CuIn₃P₂S₂ [P4̄m2, No. 115] by r²SCAN → volume of the unit cell 187.4 Å³, number of atoms in the cell 8, volume per atom 23.43 Å³
N₄NiSc₄ [I4/mmm, No. 139] by r²SCAN → unit cell volume 208.3 Å³, number of atoms in the cell 18
ordered Ba₀.₅Ca₀.₅TiO₃ [Amm2, No. 38] by r2SCAN+rVV10 → cell volume V (20 atoms) 243.8 Å³, volume per atom 12.19 Å³
AgAlY [Imm2, No. 44] by r²SCAN → volume of the conventional unit cell 258.1 Å³, number of atoms in the cell 12, volume per atom 21.51 Å³
HfP₂Si [Pm, No. 6] by HSE06 → unit cell volume 65.90 Å³, number of formula units Z 1, volume per atom 16.47 Å³
B2 CoTi [Pm3̄m, No. 221] by r²SCAN (remark: doubtful) → cell volume 25.74 Å³, number of formula units Z 1, volume per atom 12.87 Å³
PdS [P4₂/mmc, No. 131] by PET-MAD-S 1.6 (machine-learned potential) → volume of the unit cell 75.13 Å³, number of atoms in the cell 4
Al₂As₂In₃P₃ [R3m, No. 160] by PET-OMat-S (machine-learned potential) → volume of the unit cell (hexagonal axes) 757.1 Å³, number of formula units Z 3, volume per atom 25.24 Å³
AgCu₂Rh [P3m1, No. 156] by r²SCAN → unit-cell volume 54.47 Å³, number of formula units Z 1
Cs2CuAgO2 [Fmmm] by LDA → unit cell volume 1149 Å³, number of atoms in the cell 48
RuSi₂ [Fm3̄m, No. 225] by r²SCAN → unit cell volume (12 atoms) 178.8 Å³
Mg4Li3Ge [R-3m] by r²SCAN → unit cell volume (hexagonal axes, Z = 3) 451.5 Å³, volume per atom 18.81 Å³
CuPdSn₂ [Pmma, No. 51] by GGA-PBE → conventional cell volume (Z = 2) 160.8 Å³
Ba₂O₆TeTl [I4/m, No. 87] by r²SCAN → cell volume V (20 atoms) 314.8 Å³, volume per atom 15.74 Å³
AgBaO₂ [P4/mmm, No. 123] by GGA-PBEsol → volume of the conventional unit cell 65.10 Å³, number of atoms in the cell 4
MoTe₈W₃ [P6₃/mmc, No. 194] by r2SCAN+rVV10 → cell volume 616.8 Å³, number of formula units Z 2
LiHg5O3F5 [R3m] by vdW-DF2 → unit cell volume (hexagonal axes, Z = 3) 725.7 Å³
BeZnPb2As4 [P1] by r²SCAN → unit cell volume (Z = 2) 400.3 Å³
Hg₂SeTe [P4̄m2, No. 115] by GGA-PBE → volume of the conventional unit cell 136.5 Å³, number of formula units Z 1
MgSSe [Pmn2₁, No. 31] by r2SCAN+rVV10 → conventional cell volume 126.1 Å³, number of formula units Z 2
wurtzite InSb [P6₃mc, No. 186] by GGA-PBEsol → unit cell volume 138.5 Å³, number of formula units Z 2, volume per atom 34.63 Å³
HfN₃Nb₂ [C2/m, No. 12] by GGA-PBEsol → unit cell volume (Z = 4) 259.7 Å³, volume per atom 10.82 Å³
Bi₉Pb₈Te₉ [Imm2, No. 44] by r2SCAN+rVV10 → cell volume 1790 Å³, number of atoms in the cell 52
Al₃CuIr [P3m1, No. 156] by GGA-PBE → volume of the conventional unit cell 78.30 Å³, number of formula units Z 1, volume per atom 15.66 Å³